Simulation summary

## 4H-silicon carbide, F replacing C neighboring a C antisite on the Si site (FC–CSi)
DFT (r2SCAN) results
(+3/+2) CTL above the VBM: 0.49 eV
(+2/+1) CTL above the VBM: 1.31 eV
(+1/0) CTL above the VBM: 1.61 eV
(0/-1) CTL above the VBM: 2.51 eV
(-1/-3) CTL above the VBM: 2.58 eV

## Pb4MgS5 (R-3m), on the lattice of Pb4CdS5
DFT (PBEsol) results
lowest Γ-point phonon frequency excluding acoustic modes (imaginary reported as negative): 33.69 cm⁻¹

## AlLaO8P2 (No. 147)
DFT (r2SCAN) results
B/G: 1.14
speed of sound (longitudinal): 6.24 km/s
shear wave velocity: 3.96 km/s
average sound velocity: 4.36 km/s
T_Debye: 574 K
theoretical minimum κL: 1.5 W/(m·K)

## BaCuO5Pr2 (No. 127)
r²SCAN+U results
n(O 2p) per atom summed over filled states: 5.0
O 2p-band center vs. VBM (occupied states): -2.23 eV

## C16H10CdCl2N10S2 (No. 2)
r²SCAN+rVV10 results
n(Cd 4d) per atom summed over filled states: 10
Cd 4d-band center vs. VBM (occupied states): -6.85 eV
n(C 2p) per atom summed over filled states: 2.5
C 2p-band center vs. VBM (occupied states): -5.16 eV
n(N 2p) per atom summed over filled states: 3.4
N 2p-band center vs. VBM (occupied states): -4.33 eV

## Ag2O7Te2 (No. 74)
DFT (r2SCAN) results
Ag 4d projected DOS at the Fermi level (states/eV per Ag atom): 0.29
Te 5s projected DOS at the Fermi level (states/eV per Te atom): 0.004
Te 5p projected DOS at the Fermi level (states/eV per Te atom): 0.003
O 2p projected DOS at the Fermi level (states/eV per O atom): 0.056

## MgCN2 (P63/mmc)
DFT (PBEsol) results
calculated lowest direct bandgap: 3.924 eV

## Y2GeSe4 (Fd-3m)
r²SCAN+rVV10 results
B/G: 5.71
speed of sound (longitudinal): 3.70 km/s
shear wave velocity: 1.39 km/s
average sound velocity: 1.58 km/s
T_Debye: 154 K
theoretical minimum κL: 0.38 W/(m·K)

## VPdPt14 (P4/mmm)
DFT (r2SCAN) results
size of the spin moment per vanadium atom with spin-orbit interaction included: 1.33 μB
size of the spin moment per platinum atom with spin-orbit interaction included: 0.08 μB
total spin moment M_spin with spin–orbit coupling (SOC): 0.34 μB per formula unit

## Ti3NbMn6Al2 (P3m1)
DFT (r2SCAN) results
maximum local magnetic moment: 2.82 μB
saturation magnetic polarisation Js: 0.02 T
abs(P(EF)): 1 %

## O8Sn3Sr2 (No. 12)
DFT (r2SCAN) results
static dielectric constant ε0: 8.8

## Lu2Se4Zn (No. 166)
DFT (r2SCAN) results
mass density: 6.73 g/cm³
decomposition energy ΔEd (compound minus competing phases): 32 meV atom⁻¹
cohesive energy: 4.60 eV/atom

## Cs3LiInSn2Bi (P212121)
HSEsol results
calculated min. direct gap: 1.33 eV
calculated electronic band gap Eg with SOC included: 1.31 eV
mass density: 4.54 g/cm³
decomposition energy ΔEd (compound minus competing phases): 89 meV atom⁻¹

## Pt5Rh4Ti4 (No. 87)
DFT (r2SCAN) results
formation enthalpy: -0.83 eV/atom

## CaTeF6 (Fm-3m)
hybrid DFT (HSE06) results
lattice constant a: 8.668 Å
mass density: 2.872 g/cm³
average distance from each atom to its closest neighbor: 2.090 Å

## S in place of Ge at the interface of NiGe(101) on Ge(111), 1.79×10¹⁴ per cm²
DFT (r2SCAN) results
remark: an idealized interface; this method failed its lab check
E_rel of an interstitial in bulk Ge vs. the main interface site: 2.83 eV
energy of the substitutional solute deep inside the Ge region, relative to the primary interface site: 2.93 eV
energy at the substitutional site in the sixth Ge atomic layer relative to the main interface site: 2.90 eV
energy difference ΔE (substitutional site in the 3rd Ge atomic plane minus main interfacial site): 2.36 eV
substitutional impurity energy in the first atomic plane of germanium, referenced to the principal interfacial site: 1.92 eV
relative total energy with the impurity replacing an interfacial Ge atom, main interface site as zero: 0.57 eV